Simulation summary

When Rb2LiScF6 [Fm-3m] is calculated with DFT (PBE), the volume of the conventional unit cell (40 atoms) is 608.0 Å³. When Pt2YCa [P4/mmm] is calculated with DFT (r2SCAN), the volume of the conventional unit cell is 84.52 Å³ and the number of formula units Z is 1. We ran vdW-DF3-opt2 on cubic SiB6 and found that its conventional cell volume (7 atoms) is 70.14 Å³. When LuScO3 [P3m1] is calculated with DFT (LDA), the cell volume V (5 atoms) is 56.03 Å³ and the volume per atom is 11.21 Å³. When CuAu-ordered GaInP2 [P-4m2] is calculated with DFT (PBEsol), the unit cell volume (4 atoms) is 90.65 Å³. When GaAlO3 [R3c] is calculated with DFT (PBE), the volume of the conventional unit cell (hexagonal axes) is 281.6 Å³ and the number of atoms in the cell is 30. When Cs2NaTiCl6 [Fm-3m] is calculated with DFT (PBEsol), the unit cell volume (Z = 4) is 1091 Å³. When TiCaCl5 [C2/c] is calculated with DFT (PBE), the cell volume is 713.4 Å³ and the number of formula units Z is 4. We ran MACE-MPA-0 (machine-learned potential) on Fe4MnHf5 [P4/mmm] and found that its volume of the unit cell is 154.9 Å³ and its number of atoms in the cell is 10. We ran DFT (r2SCAN) on Pt5P5HS5Cl2 [Pc] and found that its volume of the unit cell (36 atoms) is 747.7 Å³. We ran PET-MAD-S 1.6 (machine-learned potential) on RuMo2Ti [I4/mmm] and found that its volume of the conventional unit cell (16 atoms) is 244.7 Å³. We ran DFT (PBE) on TaSbS5 [I4mm] and found that its unit-cell volume is 526.0 Å³ and its number of atoms in the cell is 14. When Ti2MoRu [Fm-3m] is calculated with mBEEF, the cell volume V (16 atoms) is 237.0 Å³. When C2H6Zn [P21/c] is calculated with r²SCAN+D3(BJ), the cell volume V is 333.3 Å³ and the number of formula units Z is 4. We ran DFT (LDA) on CuRh2W [I4/mmm] and found that its unit-cell volume is 105.8 Å³, its number of formula units Z is 2 and its volume per atom is 13.23 Å³. We ran r²SCAN+rVV10 on D024 TiPd3 [P63/mmc] and found that its cell volume V is 233.4 Å³ and its number of atoms in the cell is 16. We ran SG4 on AgNbTa [P4/nmm] and found that its volume of the conventional unit cell (Z = 2) is 103.6 Å³. We ran BEEF-vdW on BiCu4Au5 [P3m1] and found that its conventional cell volume is 185.5 Å³ and its number of atoms in the cell is 10. We ran DFT (r2SCAN) on TiAlLaBaO6 [F-43m] and found that its cell volume V is 472.0 Å³ and its number of atoms in the cell is 40. We ran revTPSS on Cs3CrO8 [I-42m] and found that its volume of the unit cell is 442.7 Å³ and its number of atoms in the cell is 24. We ran DFT (r2SCAN) on SrLa8Ir5 [C2/m] and found that its unit cell volume (Z = 2) is 945.8 Å³. When Pd2Au10Sn3 [Cm] is calculated with DFT (r2SCAN), the unit-cell volume is 544.5 Å³ and the number of formula units Z is 2. We ran DFT (r2SCAN) on Ga2BAlN3As [Pm] and found that its unit cell volume (Z = 1) is 94.87 Å³. We ran optB88-vdW on Nb4GeC2Sb [P-6m2] and found that its conventional cell volume (8 atoms) is 122.3 Å³. We ran r²SCAN+rVV10 on In2Cu2Sr [I4/mmm] and found that its cell volume is 216.7 Å³ and its number of atoms in the cell is 10. We ran rev-vdW-DF2 on In3B3N4Sb2 [Amm2] and found that its unit cell volume is 437.0 Å³ and its number of atoms in the cell is 24. When CaPtGe [I41md] is calculated with DFT (PBEsol), the unit cell volume is 259.0 Å³ and the number of formula units Z is 4. When Li3SbS4 [I-42m] is calculated with DFT (PBEsol), the cell volume V (Z = 2) is 342.0 Å³ and the volume per atom is 21.37 Å³. We ran DFT (r2SCAN) on Ti2Ta3B6 [Cmmm] and found that its volume of the conventional unit cell is 228.1 Å³ and its number of atoms in the cell is 22. When TaHfC2 [P4/mmm] is calculated with SevenNet-l3i5 (machine-learned potential), the unit cell volume is 47.38 Å³ and the number of formula units Z is 1. When B2AsP [P-4m2] is calculated with LAK, the conventional cell volume is 51.59 Å³, the number of formula units Z is 1 and the volume per atom is 12.90 Å³. We ran BLYP on CaLi2OS [P4/mmm] and found that its volume of the conventional unit cell (Z = 1) is 75.72 Å³ and its volume per atom is 15.14 Å³.